DFT results

MgPd$_2$Al$_5$ in Immm by DFT (r2SCAN) -> nearest neighbours (Pd–Al) 2.45 Å, nearest neighbours (Mg–Pd) 2.82 Å
SrAl$_2$TeO$_6$ in C2/c by DFT (r2SCAN) -> nearest neighbours (Al–O) 1.75 Å, nearest neighbours (Te–O) 1.89 Å, nearest neighbours (Sr–O) 2.49 Å
ErYO2Br2 in P4mm by r²SCAN+rVV10 -> nearest neighbours (Er–O) 2.20 Å, nearest neighbours (Y–O) 2.22 Å, nearest neighbours (Er–Br) 3.14 Å, nearest neighbours (Y–Br) 3.14 Å
RuBrCl$_5$ in C2/c by r²SCAN+rVV10 -> nearest neighbours (Ru–Cl) 2.26 Å, nearest neighbours (Br–Cl) 2.39 Å
Ca3PdPt2 in Cmmm by DFT (r2SCAN) -> nearest neighbours (Ca–Pt) 2.97 Å, nearest neighbours (Ca–Pd) 3.01 Å
ordered LaNi$_2$In$_{0.5}$Ga$_{1.5}$ in P$\bar{4}$m2 by DFT (r2SCAN) -> nearest neighbours (Ni–Ga) 2.39 Å, nearest neighbours (Ni–In) 2.56 Å, nearest neighbours (La–Ni) 3.16 Å
TlRuBr6 in C2/m by r²SCAN+rVV10 -> nearest neighbours (Ru–Br) 2.48 Å, nearest neighbours (Tl–Br) 2.75 Å
La$_7$Ir$_5$In$_6$Ge$_3$ in P$\bar{6}$ by DFT (r2SCAN) -> nearest neighbours (Ir–Ge) 2.51 Å, nearest neighbours (Ir–In) 2.78 Å, nearest neighbours (La–Ir) 3.02 Å, nearest neighbours (La–Ge) 3.15 Å
Ca$_5$Nb$_4$O$_{15}$ in P$\bar{3}$m1 by DFT (r2SCAN) -> nearest neighbours (Nb–O) 1.86 Å, nearest neighbours (Ca–O) 2.33 Å
Tl$_3$Ce$_3$TiS$_8$ in R$\bar{3}$m by r²SCAN+rVV10 -> nearest neighbours (Ti–S) 2.50 Å, nearest neighbours (Ce–S) 2.81 Å, nearest neighbours (Tl–S) 3.17 Å
U4Pd11Ga20 in C2/m by DFT (r2SCAN) -> nearest neighbours (Pd–Ga) 2.48 Å, nearest neighbours (U–Ga) 2.99 Å
Rb3Sm2AcTe6 in C2/m by r²SCAN+rVV10 -> nearest neighbours (Sm–Te) 3.17 Å, nearest neighbours (Ac–Te) 3.31 Å, nearest neighbours (Rb–Te) 3.57 Å